- K2CN2 (potassium carbodiimide) [C2/m], free holes: HSE06 + spin-orbit coupling highest power factor over relaxation time (300 K) 18 ×10¹⁰ W/(m K² s), highest power factor over relaxation time (600 K) 29 ×10¹⁰ W/(m K² s), highest power factor over relaxation time (900 K) 31 ×10¹⁰ W/(m K² s)
- EuIr4In2Ge4 [I-42m]: DFT-r2SCAN rms displacement along one axis at 0 K (Eu) 0.038 Å, rms displacement along one axis at 0 K (Ir) 0.028 Å, rms displacement along one axis at 0 K (In) 0.038 Å, rms displacement along one axis at 0 K (Ge) 0.038 Å
- Fr4AlSbCl12 [P4/mmm]: r²SCAN+rVV10 field gradient Vzz (Fr) -9.23 ×10²¹ V/m², field gradient's asymmetry (Fr) 0.40, field gradient Vzz (Al) 0.14 ×10²¹ V/m², field gradient's asymmetry (Al) 0.00, quadrupole coupling size (Al) 0.495 MHz, highest NQR line (Al) 0.148 MHz
- wurtzite-derived cadmium germanium nitride, Fe_Ge: r²SCAN with HSE06 band edges (remark: further charges may be stable) transition level above valence band (+2/+1) 0.85 eV, transition level below conduction band (+2/+1) 1.42 eV, transition level above valence band (+1/0) 1.27 eV, transition level below conduction band (+1/0) 0.99 eV, transition level above valence band (0/-1) 1.66 eV, transition level below conduction band (0/-1) 0.60 eV
- Sc2GeSe4 [Fd-3m], Sc on Ge's site: r²SCAN+rVV10 with HSE06 band edges transition level above valence band (+1/0) 1.23 eV, transition level below conduction band (+1/0) 0.02 eV
- Ti6Co5Rh [Immm]: DFT-r2SCAN elastic constant (C44) 86.8 GPa, elastic constant (C55) 82.1 GPa, elastic constant (C66) 87.0 GPa
- CuInP2Se6 (copper indium selenophosphate) [P-31c]: r²SCAN + spin-orbit coupling (remark: The undoped crystal's own electrons and holes change the coefficient by 10 μV/K or more up to 10¹⁹ per cm³ at 600 K and up to 10²⁰ at 900 K, and the second set's often at heavier doping and lower temperature too. Those values, of which some even have their sign reversed, hang on the gap, and on giving electrons and holes the same relaxation time. r2SCAN usually makes a gap too narrow) undoped Seebeck coefficient (300 K) -763 μV/K, undoped Seebeck coefficient (600 K) -396 μV/K, undoped Seebeck coefficient (900 K) -296 μV/K
- MgAl2O4 (magnesium aluminum oxide) [R3m], uniaxial strain ε = -2.4% along [11-20]: DFT-r2SCAN electron effective mass 0.43 m_e